Simulation summary

We ran PBE+D3(BJ) on InSbTe3 (space group R3m, #160) and found that its unit-cell volume (hexagonal axes, 15 atoms) is 461.9 Å³.
We ran DFT-HSE06 on Ga4GeSb2Te (space group I-42m) and found that its cell volume is 445.1 Å³ and its number of atoms in the cell is 16.
We ran SevenNet-0 (machine-learned potential) on Ru5Al2 (space group R-3m, #166) and found that its unit-cell volume (hexagonal axes) is 290.5 Å³ and its number of formula units Z is 3.
We ran DFT-r2SCAN on PdF2 (space group P3121) and found that its volume of the unit cell is 136.9 Å³ and its number of atoms in the cell is 9.